Computed values

Q: What does r2SCAN+rVV10 give for Ba1 Gd2 S4 (space group Pnma)?
A: The vibrational free energy (50 K) is 31 meV/atom, the vibrational free energy (100 K) is 27 meV/atom, the vibrational free energy (200 K) is 7 meV/atom, the vibrational free energy (298 K) is -23 meV/atom, the vibrational free energy (600 K) is -159 meV/atom and the vibrational free energy (1000 K) is -398 meV/atom.

Q: What does r2SCAN give for ABW-type RbAlSiO4?
A: The vibrational free energy (50 K) is 83 meV/atom, the vibrational free energy (100 K) is 81 meV/atom, the vibrational free energy (200 K) is 70 meV/atom, the vibrational free energy (298 K) is 52 meV/atom, the vibrational free energy (600 K) is -35 meV/atom and the vibrational free energy (1000 K) is -202 meV/atom.

Task: estimate the r2SCAN result for Ca2 La1 O6 Ru1 (space group Pc).
Answer: vibrational free energy (50 K) 59 meV/atom, vibrational free energy (100 K) 58 meV/atom, vibrational free energy (200 K) 47 meV/atom, vibrational free energy (298 K) 29 meV/atom, vibrational free energy (600 K) -63 meV/atom and vibrational free energy (1000 K) -243 meV/atom

Task: estimate the r2SCAN+rVV10 result for K1 O1 Tl1 (space group C2/m).
Answer: vibrational free energy (50 K) 30 meV/atom, vibrational free energy (100 K) 25 meV/atom, vibrational free energy (200 K) 2 meV/atom, vibrational free energy (298 K) -31 meV/atom, vibrational free energy (600 K) -176 meV/atom and vibrational free energy (1000 K) -427 meV/atom